InAl₃P₂Sb₂ (Amm2, No. 38)
functional: DFT (r2SCAN)
unit cell volume: 415.2 Å³
number of formula units Z: 2
volume per atom: 25.95 Å³